DFT results

Crystal	Symmetry	Functional	Remark	Result
ordered Ag3In0.5Ga0.5	No. 148	r2SCAN	-	imaginary part of the interband dielectric function at 3 eV 7.3; imaginary part of the interband dielectric function at 5 eV 3.3
Pr4InTe3	No. 221	r²SCAN+rVV10	4f moments left out	total magnetic moment per atom 0.00 μ_B/atom
SrAg2Sn2	I4/mmm	Meep, on r²SCAN+rVV10	-	WGP extinction ratio at 248 nm 19.8 dB; optical transmission through the wire-grid polarizer (WGP) at 248 nm 44 %
VAsO4	No. 14	r2SCAN	-	phonon contribution to the Helmholtz free energy (T = 50 K) 77 meV per atom; phonon contribution to the Helmholtz free energy (T = 100 K) 75 meV per atom; phonon contribution to the Helmholtz free energy (T = 200 K) 68 meV per atom; phonon contribution to the Helmholtz free energy (T = 298 K) 53 meV per atom; phonon contribution to the Helmholtz free energy (T = 600 K) -26 meV per atom; phonon contribution to the Helmholtz free energy (T = 1000 K) -184 meV per atom